crystal	space group	system	observed	method	result
Tl3Pb2NpS6	C2/m	-	-	r²SCAN+rVV10	net magnetic moment 0.00 μB/atom
R-Nb2O5	C2/m	(001) surface, ending in O over Nb, from the bulk band edges	Nb2O5 (phase not stated): surface ionisation energy 7.79 eV	HSE06	surface ionization energy 9.42 eV